Calculations on Li4SO [#123] with PET-OMat-S+D3(BJ) (machine-learned potential) yield a volume of the conventional unit cell (6 atoms) of 65.36 Å³.
Calculations on NiCu2Au [#119] with r2SCAN meta-GGA yield a cell volume V of 101.8 Å³ and a number of formula units Z of 2.
With MACE-MPA-0 (machine-learned potential), we obtain for PbAl2 [#164] a volume of the unit cell of 68.56 Å³, a number of atoms in the cell of 3 and a volume per atom of 22.85 Å³.
With r2SCAN+U, we obtain for Ge2VO6 [#14] a unit cell volume (Z = 4) of 446.8 Å³.
Calculations on BiSI [#156] with DFT-LDA yield a cell volume V (Z = 1) of 91.65 Å³.
With r2SCAN meta-GGA, we obtain for SrAl2SiC [#63] a volume of the unit cell (Z = 4) of 362.4 Å³.
Calculations on W5B21 [#176] with r2SCAN+D4 yield a unit cell volume (Z = 2) of 438.9 Å³.
Calculations on Ta3W2V [#123] with vdW-DF3-opt1 yield a volume of the unit cell (Z = 1) of 97.28 Å³.